DFT results

r2SCAN+rVV10, from the optical spectrum run on YSiBr (P-3m1) finished: Drude plasma frequency = 3.97 eV
PBEsol run on Rb3AsSe4 (R3c) finished: ρ = 3.95 g/cm^3